DFT results

tetragonal CdSe2Zn (I-42d), Se(Cd) center, in the growth regime where the defect forms most readily
functional: r2SCAN+rVV10 with HSE06 band edges
formation energy with Fermi level at valence band top (charge +2): 0.96 eV
formation energy with Fermi level at valence band top (charge +1): 1.02 eV
formation energy with Fermi level at valence band top (charge 0): 1.50 eV
formation energy with Fermi level at valence band top (charge -1): 3.14 eV
formation energy with Fermi level at valence band top (charge -2): 4.86 eV

InMoO4 (Cmmm)
functional: r2SCAN+U
electrons per atom (filled shells, O 2p): 4.9
band centre from the valence band top (filled shells, O 2p): -3.38 eV

monoclinic BiBr6Ir (C2)
functional: r2SCAN+rVV10
formation energy: -0.6 eV/atom

tetragonal MoO5P(001) surface (P4/n), outermost layer O, subsurface Mo and 4 O
functional: r2SCAN+U+rVV10
outer atoms move out from slab middle (O): 0.10 Å

tetragonal F2O2Te (P4/mmm)
functional: HSE06+D3(BJ)
calculated smallest direct gap: 3.692 eV

cubic ThTl3 (Pm-3m)
functional: isotropic Eliashberg theory in PBEsol
superconducting temperature by isotropic Eliashberg theory: 0.2 K
experiment: superconducting temperature = 0.87 K

rhombohedral Ga2LaMgPd4 (R-3m)
functional: DFT (r2SCAN)
states at the Fermi level per eV per atom of its element (La 5d): 0.82
states at the Fermi level per eV per atom of its element (La 4f): 0.080
states at the Fermi level per eV per atom of its element (Pd 4d): 0.20
states at the Fermi level per eV per atom of its element (Ga 4s): 0.071
states at the Fermi level per eV per atom of its element (Ga 4p): 0.49

TaZn3 (Pm-3m)
functional: DFT (r2SCAN)
net magnetic moment: 0.0 μB/atom

TaCu2 (I4/mmm)
functional: HSEsol
volume: 14 Å³/atom

Pd4AgAl5 (P4/mmm)
functional: DFT (r2SCAN)
shear modulus: 53.5 GPa
Young's modulus: 144 GPa
Poisson ratio: 0.34
density: 7.62 g/cm³
hydrostatic bulk modulus: 154 GPa
universal anisotropy index: 1.9

rhombohedral BaO3Sb (R-3), -2.25% (11-20) biaxial strain
functional: DFT-PBEsol
lowest optical phonon at the zone centre (negative if imaginary): 57.59 cm⁻¹

La2Pt5Si2 (P4/mmm)
functional: DFT-PBEsol
density: 13.32 g/cm³
mean distance to the nearest neighbour: 2.630 Å
lattice constant a: 4.285 Å
lattice constant c: 8.890 Å
mean distance from the La site to its first shell of neighbours: 3.133 Å

monoclinic C12H18N4O2 (C2/c)
functional: r2SCAN+rVV10
electron density of states mass: 3.7 m_e
effective density of conduction states at 300 K: 1.8e+20 per cm³
distance to the next conduction band: 0.10 eV
hole mass: 9.0 m_e
hole density of states mass: 10 m_e
effective density of valence states at 300 K: 8.4e+20 per cm³

tetragonal Cr2CuPd9 (P4/mmm)
functional: DFT (r2SCAN)
elastic constant (C11): 215 GPa
elastic constant (C12): 147 GPa
elastic constant (C13): 150 GPa
elastic constant (C33): 212 GPa
elastic constant (C44): 81.6 GPa
elastic constant (C66): 81.4 GPa

Sr2CePaO6 (P21/c)
functional: DFT (r2SCAN)
sizes of spin moments (with spin-orbit coupling, Ce): 0.92 μB
net spin moment (with spin-orbit coupling): 0.99 μB per formula unit

monoclinic FeNa2O4Tl (P2/m)
functional: DFT (r2SCAN)
lattice constant a: 5.573 Å
lattice constant b: 3.205 Å
lattice constant c: 5.693 Å
density: 6.393 g/cm³
mean distance to the nearest neighbour: 2.182 Å
β of the conventional cell: 109.0 °

argutite (GeO2), Si(Ge)–Sb(Ge)
functional: hybrid DFT (HSE06)
remark: shallow levels aren't counted
only stable charge: 1 e

trigonal Hf4S6Se4Sn (P3m1), at 0.5 GPa
functional: B1WC
calculated band gap: 1.3 eV

In2Ga2AsSb3 (Pmm2), -1% biaxial strain in the (100) plane
functional: hybrid DFT (HSE06)
calculated band gap: 0.3 eV

orthorhombic Ga3LaZr (Cmcm)
functional: DFT (r2SCAN)
interband ε2 (3 eV): 13
interband ε2 (5 eV): 11

monoclinic Al2CaO6Te (C2/c)
functional: hybrid DFT (HSE06)
calculated least direct gap: 4.54 eV
calculated band gap with spin-orbit coupling: 4.48 eV
calculated least direct gap with spin-orbit coupling: 4.51 eV

hexagonal SV (P-6m2), neutral B(i) center, 36-atom simulation cell
functional: hybrid DFT (HSE06)
density of states within about 0.4 eV of the Fermi level: 0.497 states/eV per atom

hexagonal CuMg3PdPtY3 (P-6)
functional: DFT (r2SCAN)
calculated band gap with spin-orbit coupling: 0.00 eV

orthorhombic LaNO2Ti (I212121)
functional: SCAN0
calculated smallest direct gap: 3.227 eV